Computed values

crystal	space group	case	theory	remark	magnetic moment per atom [μB per atom]	expt.
Ti4NbZn3	#47	-	r²SCAN	-	0.00	-
RuRh4Ni	#6	-	MS-PBEl	-	0.18	-
Mn3Pt12Sb	P4/mmm	-	r²SCAN	-	0.00	-
CsRbCuF6	#5	-	r²SCAN	-	0.11	-
Nb2CoIrNi8	P-4m2	1 + 1 superlattice	PBEsol	-	0.24	-
CuMoO3F2	P21/m	-	r²SCAN	-	0.00	-
V3FeCo4	#139	at a pressure of 7.5 GPa	r²SCAN	doubtful	0.00	-
Rh2SiSe5	#2	-	r²SCAN+rVV10	-	0.00	-
V6GaSi	#200	-	r²SCAN	-	0.29	-
KCr3O5	C2/m	-	r²SCAN+U	-	0.33	-
URuGa	P-62m	+2.25% uniaxial strain along [0001]	PBEsol+SOC	-	0.40	-
Ba2CuS3	#71	-	r²SCAN	-	0.00	-
Zn12TiS13	#82	-	HSE06	the magnetic order is undecided	0.00	-
Ca2Mn3Ni3Al2B2	#183	-	r²SCAN	-	0.00	-
Ba2MnNbS6	#225	-	r²SCAN	-	0.00	-
YbCr2Si2	#139	-	r²SCAN	-	0.06	-
HfFe5	#216	-2% isotropic strain within the (001) plane	HSE06	-	2.03	-
Cu2GaS3	#9	-	r²SCAN	-	0.00	-
TiAg	#51	-	HSE03	-	0.75	-
Mg2ZnTe3	#36	-	HSE06	-	0.00	-
Co5Ni4Pt4	#87	-	r²SCAN	-	1.11	-
Mo3N2	#71	-	r²SCAN+rVV10	-	0.00	-
Gd2Co2BC3	#1	-	r²SCAN	doubtful	1.66	-
LaMn4Al8	#139	-	r²SCAN	-	0.00	-
AlV2O5	C2/c	-	r²SCAN+U	-	0.00	-
VMn2As4	#12	-	r²SCAN	-	0.00	-
FeSb2O6	-	(100) surface slab, thickness ~9 Å, S replacing the outermost O atoms	PBEsol	-	0.44	-
KNaCoBr4	#11	-	r²SCAN+U+rVV10	-	0.00	-
Np(IO3)4	P42/n	-	r²SCAN+rVV10	-	0.18	-
Rb(O2)3	C2/c	-	r²SCAN	-	0.00	-
Fe3Rh	#139	-	revTPSS	the magnetic order is undecided	0.70	Fe0.75Rh0.25 (alloy): saturation moment per atom = 2.39 μB (0 K)
ScInCrCl6	#5	-	r²SCAN+U+rVV10	-	0.44	-